## Cr₂O (#164), at the lattice parameters of V₂O
DFT-PBEsol results
lowest zone-center optical phonon frequency (negative if imaginary): -77.91 cm^-1

## KAgO₂ (#15), (001) biaxial strain, ε = +1.5%
DFT-PBEsol results
lowest zone-center optical phonon frequency (negative if imaginary): 91.12 cm^-1
average high-frequency dielectric constant: 3.775
static refractive index n(0) averaged over directions: 1.943

## Ba₂SrMn₂O₈ (#166)
MACE-MPA-0 (machine-learned potential) results
lowest zone-center optical phonon frequency (negative if imaginary): -85.44 cm^-1

## RbCuS (P63/mmc)
DFT-r2SCAN results
lowest zone-center optical phonon frequency (negative if imaginary): 61.38 cm^-1

## Hf₂PtS₅Se (#156), uniaxial [1-100] strain of +1%
PET-MAD-S 1.6+D3(BJ) (machine-learned potential) results
lowest zone-center optical phonon frequency (negative if imaginary): 21.40 cm^-1

## SrGa2H6 (R3m), on the lattice of RaGa2H6
rVV10 results
lowest zone-center optical phonon frequency (negative if imaginary): -469.5 cm^-1

## Mg3Rh3In (R-3m)
PET-OMat-S (machine-learned potential) results
lowest zone-center optical phonon frequency (negative if imaginary): 77.80 cm^-1

## Pd₇In (#139), uniaxial [100] strain of +3%
GFN1-xTB (tight binding) results
lowest zone-center optical phonon frequency (negative if imaginary): 71.04 cm^-1